Computed values

According to r2SCAN, ReTiCa2O6 (P2_1/m, monoclinic) has a Néel transition temperature of 400 K, a mean-field critical temperature of 809 K, a Curie–Weiss temperature of -749 K, an energy width of the spin-wave spectrum of 183 meV, a highest magnon speed of 100 km/s and a smallest spin wave velocity of 33 km/s.
According to r2SCAN, a (101)-oriented surface of Al4Ti2Zr (I4/mmm, tetragonal) (terminated by 2 Al over Ti) has a WF of 4.44 eV.
At the r2SCAN+rVV10 shifted to the HSE06 gap level, Na3Bi2Cl9 (P321) shows a photon energy at which the direct absorption coefficient reaches 1 μm⁻¹ of 4.33 eV, a computed optical absorption onset relative to E_g of 0.15 eV, a photon energy at which the direct absorption coefficient reaches 10 μm⁻¹ of 4.37 eV, an α at 589 nm (direct transitions only) of 0.00 per μm and a maximum theoretical PV efficiency for a 0.5-micrometer-thick absorber (direct absorption only) of 0.0 %.
At the RS-DDH level, AuK (Fm-3m, cubic) shows a computed band gap E_g of 3.27 eV.